Computed values

When P6/mmm SrAg5(10-10) on Im-3m Cr(100) is calculated with r2SCAN+rVV10, the work of separation is 2.01 J m-2, the shortest nearest-neighbor distance across the interface is 2.66 Å and the contact potential difference Φ(SrAg5) − Φ(Cr) is 0.36 eV.
When cubic Ge (111) covered by tetragonal HfO2 (100), coincidence cell 3 is calculated with r2SCAN+rVV10, the work of separation is 1.22 J m-2, the shortest nearest-neighbor distance across the interface is 1.81 Å and the potential step due to the interface dipole is -1.61 eV.
We ran r2SCAN+rVV10 on cubic Rb2TeCl6 (110) covered by tetragonal InGaAs2 (100) [zincblende (110)] and found that its work of separation is 0.60 J m-2, its shortest nearest-neighbor distance across the interface is 2.26 Å and its potential step due to the interface dipole is 0.75 eV.
When cubic Cu2O (111) covered by cubic Na2Te (111) is calculated with r2SCAN+rVV10, the work of separation is 0.782 J m-2, the shortest nearest-neighbor distance across the interface is 2.21 Å and the potential step due to the interface dipole is -2.14 eV.